Simulation summary

crystal	space group	functional	result
HfW₃N₂	P4mm, no. 99	HSE06	conventional cell volume 74.82 Å³; number of atoms in the cell 6
TlCuMnSe₂	I4̄m2, no. 119	r2SCAN	cell volume V (Z = 2) 228.6 Å³
HgP₂	Pna2₁, no. 33	PET-OMat-S (machine-learned potential)	unit-cell volume (12 atoms) 286.5 Å³
Li₃InAl₂Se₆	I4̄, no. 82	PBEsol	unit cell volume (48 atoms) 1144 Å³
Ta3Rh	Cmcm	r2SCAN	unit cell volume 268.0 Å³; number of formula units Z 4; volume per atom 16.75 Å³
orpiment (As₂S₃)	-	HSE06+D3	cell volume V 435.6 Å³; number of formula units Z 4; volume per atom 21.78 Å³
LiAuSn	P6₃/mmc, no. 194	PBEsol	unit cell volume 114.0 Å³; number of atoms in the cell 6
KSb2O3I	R3m	r2SCAN+rVV10	conventional cell volume (hexagonal axes) 514.5 Å³; number of atoms in the cell 21
La₂C₂F	C2/c, no. 15	r2SCAN+rVV10	cell volume V (20 atoms) 377.6 Å³
2H-SiC	P63mc	MACE-MPA-0 (machine-learned potential)	unit cell volume 42.48 Å³; number of formula units Z 2
SrSO4	I41/amd	PET-OMat-S (machine-learned potential)	volume of the conventional unit cell 348.9 Å³; number of formula units Z 4
SnP3	R-3m	PET-MAD-S 1.6 (machine-learned potential)	conventional cell volume (hexagonal axes, Z = 6) 500.7 Å³
NaCl-type TmAs	-	revTPSS	volume of the conventional unit cell 184.1 Å³; number of atoms in the cell 8; volume per atom 23.01 Å³
MgBe2H6	C2	r2SCAN	volume of the unit cell 168.7 Å³; number of atoms in the cell 18
TcSn₁₆Ge₈Si₇	P4̄, no. 81	r2SCAN	cell volume V 898.6 Å³; number of formula units Z 1
Mg6As	P21/m	r2SCAN	volume of the unit cell (Z = 10) 1569 Å³
SrCa₄S₅	C2/m, no. 12	HSE06	unit cell volume 479.9 Å³; number of formula units Z 2
Al3B5N5As3	P3m1	r2SCAN	unit cell volume (16 atoms) 175.5 Å³; volume per atom 10.97 Å³
ordered Hf₀.₂₅Ti₀.₂₅Zr₀.₅S₂	C2, no. 5	optB88-vdW	cell volume V (24 atoms) 525.4 Å³
InSbSe	Cm, no. 8	r2SCAN+rVV10	unit cell volume (Z = 4) 402.2 Å³
NaCl-type YBi	-	r2SCAN	volume of the conventional unit cell (Z = 4) 252.7 Å³; volume per atom 31.59 Å³
MgPbSn2Te4	P2/m	r2SCAN	unit-cell volume (8 atoms) 253.4 Å³
CsIBr2	P63/mmc	r2SCAN	cell volume V (8 atoms) 494.3 Å³
LiInAg₆O₄	R3̄m, no. 166	r2SCAN	unit cell volume (hexagonal axes) 647.5 Å³; number of atoms in the cell 36